Computed values

With r²SCAN, we obtain for rhombohedral Pd$_{3}$Se$_{2}$ [R32] an isochoric heat capacity (50 K) of 43.0 J/(mol K), an isochoric heat capacity (100 K) of 88.5 J/(mol K), an isochoric heat capacity (200 K) of 113.5 J/(mol K), an isochoric heat capacity (298 K) of 119.5 J/(mol K), an isochoric heat capacity (600 K) of 123.5 J/(mol K) and an isochoric heat capacity (1000 K) of 124.0 J/(mol K). Calculations on orthorhombic BaGeSe$_{2}$ [Pmc2$_{1}$] with r2SCAN+rVV10 yield an isochoric heat capacity (50 K) of 46.4 J/(mol K), an isochoric heat capacity (100 K) of 77.6 J/(mol K), an isochoric heat capacity (200 K) of 92.8 J/(mol K), an isochoric heat capacity (298 K) of 96.4 J/(mol K), an isochoric heat capacity (600 K) of 98.8 J/(mol K) and an isochoric heat capacity (1000 K) of 99.6 J/(mol K). With r2SCAN+U, we obtain for rhombohedral LiMoO$_{2}$ [R-3m] an isochoric heat capacity (50 K) of 8.8 J/(mol K), an isochoric heat capacity (100 K) of 28.4 J/(mol K), an isochoric heat capacity (200 K) of 61.2 J/(mol K), an isochoric heat capacity (298 K) of 78.0 J/(mol K), an isochoric heat capacity (600 K) of 93.6 J/(mol K) and an isochoric heat capacity (1000 K) of 97.6 J/(mol K). Calculations on Heusler Co$_{2}$TiAl with r²SCAN yield an isochoric heat capacity (50 K) of 8.0 J/(mol K), an isochoric heat capacity (100 K) of 39.2 J/(mol K), an isochoric heat capacity (200 K) of 75.6 J/(mol K), an isochoric heat capacity (298 K) of 87.6 J/(mol K), an isochoric heat capacity (600 K) of 96.4 J/(mol K) and an isochoric heat capacity (1000 K) of 98.4 J/(mol K). Calculations on orthorhombic La$_{2}$SnO$_{2}$S$_{3}$ [Pnma] with r²SCAN yield an isochoric heat capacity (50 K) of 48.8 J/(mol K), an isochoric heat capacity (100 K) of 102.4 J/(mol K), an isochoric heat capacity (200 K) of 156.8 J/(mol K), an isochoric heat capacity (298 K) of 177.6 J/(mol K), an isochoric heat capacity (600 K) of 193.6 J/(mol K) and an isochoric heat capacity (1000 K) of 197.6 J/(mol K). Calculations on langasite-type Sr$_{3}$Ga$_{3}$TaSi$_{2}$O$_{14}$ with r²SCAN yield an isochoric heat capacity (50 K) of 78 J/(mol K), an isochoric heat capacity (100 K) of 191 J/(mol K), an isochoric heat capacity (200 K) of 334 J/(mol K), an isochoric heat capacity (298 K) of 416 J/(mol K), an isochoric heat capacity (600 K) of 520 J/(mol K) and an isochoric heat capacity (1000 K) of 552 J/(mol K). With r2SCAN+rVV10, we obtain for monoclinic KPrSiS$_{4}$ [P2$_{1}$] an isochoric heat capacity (50 K) of 46.9 J/(mol K), an isochoric heat capacity (100 K) of 94.5 J/(mol K), an isochoric heat capacity (200 K) of 137.2 J/(mol K), an isochoric heat capacity (298 K) of 154.0 J/(mol K), an isochoric heat capacity (600 K) of 168.7 J/(mol K) and an isochoric heat capacity (1000 K) of 172.2 J/(mol K). Calculations on YbBi2O4Br [P4/mmm] with r²SCAN yield an isochoric heat capacity (50 K) of 52.8 J/(mol K), an isochoric heat capacity (100 K) of 96.0 J/(mol K), an isochoric heat capacity (200 K) of 147.2 J/(mol K), an isochoric heat capacity (298 K) of 171.2 J/(mol K), an isochoric heat capacity (600 K) of 191.2 J/(mol K) and an isochoric heat capacity (1000 K) of 196.8 J/(mol K). Calculations on rhombohedral BiNi$_{2}$ScO$_{6}$ [R3] with r2SCAN+U yield an isochoric heat capacity (50 K) of 21 J/(mol K), an isochoric heat capacity (100 K) of 72 J/(mol K), an isochoric heat capacity (200 K) of 154 J/(mol K), an isochoric heat capacity (298 K) of 196 J/(mol K), an isochoric heat capacity (600 K) of 234 J/(mol K) and an isochoric heat capacity (1000 K) of 243 J/(mol K). Calculations on tetragonal CaAg$_{2}$Ge$_{2}$ [I4/mmm] with r²SCAN yield an isochoric heat capacity (50 K) of 52.5 J/(mol K), an isochoric heat capacity (100 K) of 94.0 J/(mol K), an isochoric heat capacity (200 K) of 115.0 J/(mol K), an isochoric heat capacity (298 K) of 120.5 J/(mol K), an isochoric heat capacity (600 K) of 123.5 J/(mol K) and an isochoric heat capacity (1000 K) of 124.5 J/(mol K). With r²SCAN, we obtain for MnP-type PdSi [Pnma] an isochoric heat capacity (50 K) of 10.6 J/(mol K), an isochoric heat capacity (100 K) of 26.2 J/(mol K), an isochoric heat capacity (200 K) of 40.8 J/(mol K), an isochoric heat capacity (298 K) of 45.4 J/(mol K), an isochoric heat capacity (600 K) of 48.6 J/(mol K) and an isochoric heat capacity (1000 K) of 49.4 J/(mol K). Calculations on monoclinic C$_{6}$H$_{8}$CoO$_{4}$ [C2/c] with r2SCAN+rVV10 yield an isochoric heat capacity (50 K) of 32 J/(mol K), an isochoric heat capacity (100 K) of 82 J/(mol K), an isochoric heat capacity (200 K) of 144 J/(mol K), an isochoric heat capacity (298 K) of 190 J/(mol K), an isochoric heat capacity (600 K) of 298 J/(mol K) and an isochoric heat capacity (1000 K) of 372 J/(mol K).